First-principles data

Crystal; Space group; Case; Method; Remark; Result
K3LiZn2H8; P-3m1; -; DFT (r2SCAN); -; formation energy -0.31 eV/atom
Sc₂NiZn; P4/mmm; -; DFT (r2SCAN); -; "elastic constant (C11) 153 GPa; elastic constant (C12) 70.4 GPa; elastic constant (C13) 71.5 GPa; elastic constant (C33) 137 GPa; elastic constant (C44) 56.0 GPa; elastic constant (C66) 56.8 GPa"
C₁₀H₁₅N₅O₄; P2₁; -; r2SCAN+rVV10; -; "energy above hull 190 meV/atom; cohesive energy 4.66 eV/atom; density 1.60 g/cm³"
SrCrMnP2; I-4m2; -; r2SCAN+SOC; -; "magnetic anisotropy constant 0.50 MJ/m³; magnetic anisotropy energy 0.15 meV per magnetic atom"
Ti₃Rh₅Pd; P6₃/mcm; -; DFT (r2SCAN); -; "field gradient Vzz (Ti) 2.08 ×10²¹ V/m²; field gradient's asymmetry (Ti) 0.50; quadrupole coupling size (Ti) 12.4 MHz; highest NQR line (Ti) 2.59 MHz; field gradient Vzz (Pd) -1.49 ×10²¹ V/m²; field gradient's asymmetry (Pd) 0.00"
LiSrCuF₆; P312; -; DFT (r2SCAN); -; "distance to the next valence band of its spin 0.00 eV; distance to the valence top of the other spin 0.44 eV"
Mg0.25Zn0.75O/ZnO on In0.3125Al0.6875N(0001); -; -; HSE06+SOC; this method failed a lab check: barrier for holes; hole barrier from the first layer into the second -0.195 eV
Pb0.622Zn0.378Se; Fm-3m; random alloy; r2SCAN+rVV10; The cell didn't keep the structure that is given, since its atoms moved up to 1.2 Å from their sites, so its values are those of a distorted form; "mixing energy 19.8 meV/atom; interaction parameter 0.168 eV per shared site; density 7.26 g/cm³; volume above Vegard's law 8.1 %"